Computed values

| crystal | symmetry | theory | result |
|---|---|---|---|
| LiTl2CrCl6 | P-3m1 | r²SCAN+U+rVV10 | energy above hull (E_hull) 0.0 meV/atom; ρ 4.76 g/cc; heat of formation with spin-orbit effects included -1.443 eV atom⁻¹ |
| CaRh₄As₃ | No. 123 | DFT (r2SCAN) | interband contribution to ε2 at 0.5 eV 25; interband contribution to ε2 at 0.75 eV 33; interband contribution to ε2 at 1 eV 35; interband contribution to ε2 at 1.25 eV 32; interband contribution to ε2 at 1.5 eV 26; interband contribution to ε2 at 2 eV 23 |